{"formula": "La₂Se₄Sr", "sg": "I-42d", "xc": "r²SCAN+rVV10", "bulk elastic modulus [GPa]": 62}
{"formula": "Mg₄Se₃Te", "sg": "Cm", "xc": "PET-MAD-S 1.6 (machine-learned potential)", "bulk elastic modulus [GPa]": 44}
{"formula": "Ag₂BeSe₄Sn", "sg": "I-42m", "xc": "r2SCAN", "bulk elastic modulus [GPa]": 56}
{"formula": "Fe₈MoW", "sg": "Cmmm", "xc": "PET-OMat-S (machine-learned potential)", "bulk elastic modulus [GPa]": 186}